Calculated properties

| crystal | space group | method | remark | net magnetic moment [μB/formula unit] |
|---|---|---|---|---|
| monoclinic Pd3Pt5Se8 | Pm, #6 | DFT-HSE06 | - | 0.00 |
| monoclinic CdMnS2 | Cm, #8 | vdW-DF-cx+U | - | 0.00 |
| tetragonal Ta3S | P4/nmm, #129 | DFT-r2SCAN | - | 0.00 |
| orthorhombic CoNi | Pmma, #51 | DFT (LDA) | - | 2.29 |
| tetragonal Pd6NiBi | P4/mmm, #123 | DFT-r2SCAN | doubtful: the run may have ended in a false, metastable or unconverged electronic or spin state; another spin order may be lower | 2.01 |
| C10H14MnO9 | P-1 | r2SCAN+rVV10 | - | 0.00 |
| orthorhombic Pd5Co3Ni2 | Cmmm, #65 | DFT-PBEsol | another spin order may be lower | 8.97 |
| rhombohedral Si6BAs | R3m, #160 | DFT-r2SCAN | - | 0.00 |
| monoclinic Cu2Zn2F7 | C2/m, #12 | DFT-PBEsol | another spin order may be lower | 1.00 |
| TmTl7 | Im-3m | DFT-r2SCAN | 4f moments left out | 0.00 |
| trigonal K2LiMnH6 | P-3m1, #164 | MS-B86bl | - | 2.0 |
| tetragonal BaYTa2N5 | P4/mmm, #123 | DFT-r2SCAN | - | 0.00 |
| rhombohedral Sr7Br12 | R-3, #148 | HSEsol | - | 0.00 |
| tetragonal FePd9Au2 | P4/mmm, #123 | DFT-r2SCAN | - | 0.00 |
| antiperovskite Mn3GaC | Pm-3m, #221 | DFT-PBEsol | - | 3.86 |
| orthorhombic silver indium telluride | Cmmm, #65 | r2SCAN+rVV10 | - | 0.00 |
| CaSi2S5 | C2/m | DFT-r2SCAN | - | 0.00 |
| monoclinic Ni5Ge | C2/m, #12 | DFT (LDA) | - | 0.38 |
| Sc4CoNi2 | R-3m | DFT-r2SCAN | - | 0.00 |
| hexagonal Re2B | P6_3/mmc, #194 | r2SCAN+rVV10 | - | 0.00 |
| orthorhombic ZnPbAsP | I2_12_12_1, #24 | DFT-r2SCAN | - | 0.00 |
| orthorhombic Ti2RhB2 | Cmmm, #65 | DFT-r2SCAN | - | 0.00 |
| tetragonal Ta2Se | P4/nmm, #129 | r2SCAN+rVV10 | - | 0.00 |
| orthorhombic V3SnO8 | Immm, #71 | DFT-PBE | another spin order may be lower | 3.0 |
| cubic Fe11Si5 | Pm-3m, #221 | HISS | - | 29.53 |
| L21 Ni2HfGa | - | DFT-PBEsol | - | 0.00 |
| Y2SbO2 | I4/mmm | DFT-r2SCAN | - | 0.00 |
| orthorhombic Rh5B | Cmcm, #63 | DFT-r2SCAN | - | 0.5 |
| LiSn2As2 | P-3m1 | rev-vdW-DF2 | - | 0.00 |
| tetragonal Sr3BiF4 | P4/mmm, #123 | DFT-r2SCAN | - | 0.00 |
| orthorhombic Tl2HgSe4 | Cmc2_1, #36 | r2SCAN+rVV10 | - | 0.00 |
| orthorhombic MoCoB | Pnma, #62 | DFT-PBEsol | - | 0.00 |